First-principles data

Formula  Space group  lab value  Functional  Remark  Result
TiCuIn  Cmcm  -  r²SCAN  the magnetic order is undecided  magnetic moment 0.0 μB per atom
Zr3VPd12  P4/mmm  -  r²SCAN  -  magnetisation 0.090 T; spin polarisation at Fermi level 51 %
L12 MgAg3  Pm-3m  -  r²SCAN  -  highest phonon frequency 221 cm-1; mean phonon frequency 126 cm-1; Debye temperature of the mean phonon frequency 242 K; widest phonon gap 48 cm-1; zero point energy 23.5 meV/atom; isochoric specific heat at 298 K 0.276 J/(g K)
film of tetragonal In(101) on tetragonal CuInSe2(101)  -  In on CuInSe2: Schottky barrier for holes = 0.62 eV (effective, I/V)  r2SCAN+rVV10 with HSE06 band edges  this method failed a lab check: a barrier's change between two metals on one substrate  electron barrier -0.02 eV; hole barrier 0.76 eV
MgZn4Al2  I4/mmm  -  r²SCAN  -  permittivity at 633 nm (ε1) -42; permittivity at 633 nm (ε2) 36
YAlSi  I41md  -  r²SCAN  -  permittivity at 633 nm (ε1) 0.77; permittivity at 633 nm (ε2) 24
Ca2TiGeO6  I4/m  -  MACE-MPA-0 (machine-learned potential)  -  formation energy -2.8 eV per atom
PuO2Cl2  Pnma  -  r²SCAN  -  volume 22 Å³ per atom